Calculated properties

V4 Zn5(301) in I4/mmm, tetragonal was studied in r2SCAN meta-GGA, where its γ_surf equals 1.82 J m-2.

Ga6 Ir4 La1 in P-6m2, hexagonal was studied in r2SCAN meta-GGA, where its optical dielectric constant (real part, 633 nm) equals -4.3 and its imaginary part of the relative permittivity at 633 nm equals 22.

Y4SnBi2 in I-42d was studied in r2SCAN meta-GGA, where its TC equals 377 K, its mean-field ordering temperature equals 467 K, its Curie-Weiss temperature θCW equals 467 K and its magnon band width equals 725 meV.

Nb1 Ti1 Zn1 in Imm2, orthorhombic (on the lattice of TiNbAl) was studied in r2SCAN meta-GGA, where its electron-phonon interaction constant lambda equals 0.390 and its electronic MFP λe (T = 300 K) equals 4.634 nm.

Ag3 In2 Zn1 in P4/mmm, tetragonal (on the lattice of Mg3ZnIn2) was studied in WC+SOC, where its electronic density of states near the Fermi level (within about 0.2 eV) equals 0.343 states/eV per atom.

Within r²SCAN shifted to the HSE06 gap, Ce1 Na8 O6 in R-3, rhombohedral is found to have a refractive index perpendicular to the c axis at 589 nm of 1.75 and a n (E ∥ c, λ = 589 nm) of 1.76.

Within r2SCAN meta-GGA, Sr3Mg4Sn4 in Immm is found to have a computed band gap of 0.00 eV.

Bi3 Mg1 Pd12 in P4/mmm, tetragonal was studied in r2SCAN meta-GGA (remark: metallic, and in good metals electrons carry most of the heat), where its K/G equals 3.09, its longitudinal sound velocity equals 4.13 km/s, its sound velocity vT (shear mode) equals 1.96 km/s, its Debye-averaged speed of sound equals 2.21 km/s, its Debye temperature TD equals 257 K and its amorphous limit of the lattice thermal conductivity equals 0.69 W/mK.

Within r²SCAN+rVV10, Ca2 I6 Mn1 in P-31m, trigonal (at 0.5 GPa) is found to have a maximum local spin moment of 4.480 μ_B.

Sr6Ag5Zn in Cmmm was studied in r2SCAN meta-GGA, where its intensity reflection coefficient at 450 nm equals 50 %, its intensity reflection coefficient at 550 nm equals 39 %, its intensity reflection coefficient at 633 nm equals 40 % and its intensity reflection coefficient at 650 nm equals 42 %.

Within DFT-LDA, L12 NbRh3 (-1% biaxial strain in the (111) plane) is found to have an electronic density of states near the Fermi level (within about 0.2 eV) of 0.558 states/eV per atom and an avg. Fermi velocity vF of 5.299 10⁵ m/s.

Al1 Ga1 O4 Ra1 in P321, trigonal was studied in r2SCAN meta-GGA, where its EFG Vzz (Al) equals 0.92 ×10²¹ V/m², its Al-site field-gradient asymmetry parameter equals 0.00, its Al quadrupolar coupling magnitude equals 3.25 MHz and its highest ν_NQR(Al) equals 0.976 MHz.

Within r²SCAN+SOC, p-type transport in Ni1 Ru1 Sb2 Zr2 in I-42d, tetragonal (remark: The undoped crystal's own electrons and holes change the coefficient by 10 μV/K or more up to 10¹⁸ per cm³ at 600 K and up to 10¹⁹ at 900 K, and the second set's often at heavier doping and lower temperature too. Those values, of which some even have their sign reversed, hang on the gap, and on giving electrons and holes the same relaxation time. HSE06 gives these bands a gap of 0.83 eV) is found to have a Seebeck coefficient at 900 K and a carrier concentration of 1e+18 cm⁻³ of -44 μV/K, a Seebeck coefficient at 900 K and a carrier concentration of 1e+19 cm⁻³ of 347 μV/K, a Seebeck coefficient at 900 K and a carrier concentration of 1e+20 cm⁻³ of 378 μV/K and a Seebeck coefficient at 900 K and a carrier concentration of 1e+21 cm⁻³ of 213 μV/K.

Within HSE06 hybrid DFT, TlRuH2Cl8 in P-1 is found to have a maximum magnitude of the atomic-sphere moment μ(Ru) of 0.75 μ_B.

Al1 Ir2 Y1 Zr1 in I-4m2, tetragonal was studied in r²SCAN+rVV10, where its average volume per atom equals 19.7 A^3/atom.

F6 Li2 Mn1 in P-3m1, trigonal was studied in r²SCAN+U, where its bulk modulus K equals 55 GPa.

Within r²SCAN+rVV10, P1 Sb1 V1 in Pmn21, orthorhombic is found to have a computed band gap of 0.00 eV.

A niobium substitutional on hafnium in Bi2 Ca1 Hf1 O6 in R3, rhombohedral was studied in r²SCAN with HSE06 band edges, where its N_unpaired (q = +1) equals 0.00, its N_unpaired (q = 0) equals 1, its N_unpaired (q = -1) equals 0.00 and its N_unpaired (q = -3) equals 0.00.

Within r2SCAN meta-GGA, Pd2Zn5 in C2/c is found to have an Im ε_inter at ħω = 0.5 eV of 88, an Im ε_inter at ħω = 0.75 eV of 56, an Im ε_inter at ħω = 1 eV of 39, an Im ε_inter at ħω = 1.25 eV of 26, an Im ε_inter at ħω = 1.5 eV of 17 and an Im ε_inter at ħω = 2 eV of 10.

Within optPBE-vdW, NbVRu4Zn2 in P4/mmm (-1% uniaxial strain along [110]) is found to have an electronic density of states near the Fermi level (within about 0.2 eV) of 0.640 states/eV per atom, an E(ε) − E(0) of 1.307 meV per atom and a tension-positive uniaxial stress of -2.639 GPa.

Fe1 Nb2 V1 in P4/mmm, tetragonal was studied in r2SCAN meta-GGA, where its net magnetization equals 0.10 Bohr magnetons per atom.

Within r²SCAN+SOC, p-type transport in O6 Sr3 Y2 in I4/mmm, tetragonal is found to have a peak relaxation-time-normalized power factor at 300 K of 7.1 ×10¹⁰ W/(m K² s), a peak relaxation-time-normalized power factor at 600 K of 25 ×10¹⁰ W/(m K² s) and a peak relaxation-time-normalized power factor at 900 K of 42 ×10¹⁰ W/(m K² s).

the Zr3Ag/a-HfO2 interface was studied in r²SCAN with HSE06 band edges (remark: a learned potential made the glass; doubtful), where its p-type Schottky barrier height equals 4.34 eV.

Within HSE06 hybrid DFT, the (101) surface of TaIr in I41/amd (10.6 Å film) (remark: doubtful: it includes the strain energy of another functional's geometry) is found to have a γ_surf of 3.35 J m-2.